With r2SCAN+rVV10 with independent particles and HSE06's gap, where absorption reaches 1 per μm, we obtain for Hg<sub>2</sub>Ti<sub>2</sub>O<sub>9</sub>P<sub>2</sub> (I4/m, #87) an optical absorption edge taken at α = 1 μm⁻¹ of 2.18 eV.

With r2SCAN with independent particles and HSE06's gap, where absorption reaches 1 per μm, we obtain for 3R-InCuO<sub>2</sub> (remark: by direct transitions alone, 1.39 eV above the indirect gap) an optical absorption edge taken at α = 1 μm⁻¹ of 3.08 eV.

With r2SCAN with independent particles and G0W0's gap, where absorption reaches 1 per μm, we obtain for As<sub>8</sub>O<sub>11</sub> (P1, #1) (remark: by direct transitions alone, 0.20 eV above the indirect gap) an optical absorption edge taken at α = 1 μm⁻¹ of 4.72 eV.

With an independent-particle absorption spectrum (r2SCAN, shifted to HSE06's gap), we obtain for Hg<sub>3</sub>SiF<sub>6</sub> (P2/m, #10) (remark: by direct transitions alone, 0.46 eV above the indirect gap) an optical absorption edge taken at α = 1 μm⁻¹ of 1.93 eV.

Calculations on Ge<sub>3</sub>SbTe<sub>4</sub>I (P3m1, #156) (gap: own, wavelength: 589, thickness: 500) with r2SCAN+rVV10 with independent particles and r2SCAN+rVV10's gap, where absorption reaches 1 per μm (remark: by direct transitions alone, 0.03 eV above the indirect gap) yield an optical absorption edge taken at α = 1 μm⁻¹ of 0.25 eV.

With r2SCAN+rVV10 with independent particles and HSE06's gap, where absorption reaches 1 per μm, we obtain for TiRb<sub>2</sub>As<sub>2</sub> (Ibam, #72) (gap: HSE06, wavelength: 589, thickness: 500) an optical absorption edge taken at α = 1 μm⁻¹ of 0.99 eV.

With r2SCAN+rVV10 with independent particles and HSE06's gap, where absorption reaches 1 per μm, we obtain for Pd<sub>3</sub>Cs<sub>2</sub>S<sub>4</sub> (Fmmm, #69) (remark: by direct transitions alone, 0.14 eV above the indirect gap) an optical absorption edge taken at α = 1 μm⁻¹ of 2.49 eV.

Calculations on RbBa2SbS5 (I4/mcm) with r2SCAN with independent particles and HSE06's gap, where absorption reaches 1 per μm (remark: 0.43 eV above the gap) yield an optical absorption edge taken at α = 1 μm⁻¹ of 1.95 eV.

With r2SCAN with independent particles and HSE06's gap, where absorption reaches 1 per μm, we obtain for β-Al2TiO5 (Cmcm) (remark: by direct transitions alone, 0.35 eV above the indirect gap) an optical absorption edge taken at α = 1 μm⁻¹ of 5.10 eV.

With r2SCAN+rVV10 with independent particles and r2SCAN+rVV10's gap, where absorption reaches 1 per μm, we obtain for Au<sub>3</sub>Rb<sub>4</sub>Cl (Im-3m, #229) an optical absorption edge taken at α = 1 μm⁻¹ of 1.42 eV.

Calculations on YScS3 (Cmcm) (gap: HSE06, wavelength: 589, thickness: 500) with PBEsol with independent particles and HSE06's gap, where absorption reaches 1 per μm (remark: by direct transitions alone, 1.15 eV above the indirect gap) yield an optical absorption edge taken at α = 1 μm⁻¹ of 2.33 eV.

With r2SCAN with independent particles and HSE06's gap, where absorption reaches 1 per μm, we obtain for Cu<sub>2</sub>La<sub>2</sub>CaO<sub>6</sub> (I4/mmm, #139) (gap: HSE06, wavelength: 589, thickness: 500) (remark: by direct transitions alone, 0.53 eV above the indirect gap) an optical absorption edge taken at α = 1 μm⁻¹ of 3.46 eV.

With r2SCAN+rVV10 with independent particles and r2SCAN+rVV10's gap, where absorption reaches 1 per μm, we obtain for SnAsBr (P3m1) an optical absorption edge taken at α = 1 μm⁻¹ of 1.53 eV.

With r2SCAN+rVV10 with independent particles and HSE06's gap, where absorption reaches 1 per μm, we obtain for CdAgLaAs<sub>2</sub> (P3m1, #156) (gap: HSE06, wavelength: 2000, thickness: 500) (remark: by direct transitions alone, 0.14 eV above the indirect gap) an optical absorption edge taken at α = 1 μm⁻¹ of 1.20 eV.

With r2SCAN with independent particles and r2SCAN's gap, where absorption reaches 1 per μm, we obtain for SrCeN2 (R-3m) (remark: by direct transitions alone, 0.15 eV above the indirect gap) an optical absorption edge taken at α = 1 μm⁻¹ of 1.57 eV.

Calculations on AlCuSi<sub>2</sub>As<sub>4</sub> (I-4, #82) (gap: HSE06, wavelength: 589, thickness: 500) with r2SCAN with independent particles and HSE06's gap, where absorption reaches 1 per μm yield an optical absorption edge taken at α = 1 μm⁻¹ of 1.87 eV.

Calculations on InF (Pbcm) with r2SCAN with independent particles and HSE06's gap, where absorption reaches 1 per μm (remark: by direct transitions alone, 1.30 eV above the indirect gap) yield an optical absorption edge taken at α = 1 μm⁻¹ of 2.54 eV.

Calculations on ordered K<sub>2.5</sub>Na<sub>0.5</sub>P (P-6m2, #187) (gap: G0W0, wavelength: 589, thickness: 500) with r2SCAN+rVV10 with independent particles and G0W0's gap, where absorption reaches 1 per μm (remark: by direct transitions alone, 0.34 eV above the indirect gap) yield an optical absorption edge taken at α = 1 μm⁻¹ of 1.35 eV.

With r2SCAN with independent particles and r2SCAN's gap, where absorption reaches 1 per μm, we obtain for NaCs<sub>2</sub>Sb (P6<sub>3</sub>/mmc, #194) (gap: own, wavelength: 589, thickness: 500) an optical absorption edge taken at α = 1 μm⁻¹ of 1.12 eV.

Calculations on AsO<sub>2</sub> (Pnma, #62) with r2SCAN with independent particles and G0W0's gap, where absorption reaches 1 per μm (remark: by direct transitions alone, 0.15 eV above the indirect gap) yield an optical absorption edge taken at α = 1 μm⁻¹ of 6.91 eV.

With r2SCAN with independent particles and HSE06's gap, where absorption reaches 1 per μm, we obtain for BiLi<sub>3</sub>F<sub>6</sub> (P-1, #2) (gap: HSE06, wavelength: 589, thickness: 500) (remark: by direct transitions alone, 0.29 eV above the indirect gap) an optical absorption edge taken at α = 1 μm⁻¹ of 6.95 eV.

With r2SCAN with independent particles and HSE06's gap, where absorption reaches 1 per μm, we obtain for β-Sn<sub>2</sub>P<sub>2</sub>O<sub>7</sub> (remark: by direct transitions alone, 0.34 eV above the indirect gap) an optical absorption edge taken at α = 1 μm⁻¹ of 4.79 eV.

With r2SCAN+rVV10 with independent particles and r2SCAN+rVV10's gap, where absorption reaches 1 per μm, we obtain for Na5AuSb2 (R-3m) (remark: by direct transitions alone, 0.85 eV above the indirect gap) an optical absorption edge taken at α = 1 μm⁻¹ of 1.34 eV.

With r2SCAN+rVV10 with independent particles and HSE06's gap, where absorption reaches 1 per μm, we obtain for BaKSb (F-43m, #216) (remark: by direct transitions alone, 0.15 eV above the indirect gap) an optical absorption edge taken at α = 1 μm⁻¹ of 1.97 eV.

With r2SCAN with independent particles and HSE06's gap, where absorption reaches 1 per μm, we obtain for SnClF (Pnma) (remark: by direct transitions alone, 0.38 eV above the indirect gap) an optical absorption edge taken at α = 1 μm⁻¹ of 4.73 eV.

With r2SCAN with independent particles and HSE06's gap, where absorption reaches 1 per μm, we obtain for rock salt BaO an optical absorption edge taken at α = 1 μm⁻¹ of 3.56 eV.

Calculations on vacancy-ordered double perovskite TiCs<sub>2</sub>Br<sub>6</sub> with an independent-particle absorption spectrum (r2SCAN, shifted to HSE06's gap) (remark: by direct transitions alone, 0.17 eV above the indirect gap) yield an optical absorption edge taken at α = 1 μm⁻¹ of 2.93 eV.

Calculations on AsPS<sub>3</sub> (R3m, #160) with r2SCAN+rVV10 with independent particles and HSE06's gap, where absorption reaches 1 per μm (remark: by direct transitions alone, 0.09 eV above the indirect gap) yield an optical absorption edge taken at α = 1 μm⁻¹ of 1.22 eV.

With r2SCAN with independent particles and HSE06's gap, where absorption reaches 1 per μm, we obtain for AsPSe<sub>3</sub> (P3, #143) (gap: HSE06, wavelength: 589, thickness: 50) (remark: by direct transitions alone, 0.10 eV above the indirect gap) an optical absorption edge taken at α = 1 μm⁻¹ of 1.53 eV.

With r2SCAN with independent particles and HSE06's gap, where absorption reaches 1 per μm, we obtain for ScAlCO (R-3m) (gap: HSE06, wavelength: 589, thickness: 500) (remark: by direct transitions alone, 1.75 eV above the indirect gap) an optical absorption edge taken at α = 1 μm⁻¹ of 2.93 eV.

With r2SCAN with independent particles and HSE06's gap, where absorption reaches 1 per μm, we obtain for AuNaF<sub>4</sub> (I4/mcm, #140) (gap: HSE06, wavelength: 589, thickness: 500) (remark: 0.36 eV above the gap) an optical absorption edge taken at α = 1 μm⁻¹ of 4.60 eV.

With r2SCAN+rVV10 with independent particles and HSE06's gap, where absorption reaches 1 per μm, we obtain for CsAsH2 (Amm2) (gap: HSE06, wavelength: 589, thickness: 500) (remark: by direct transitions alone, 1.10 eV above the indirect gap) an optical absorption edge taken at α = 1 μm⁻¹ of 3.29 eV.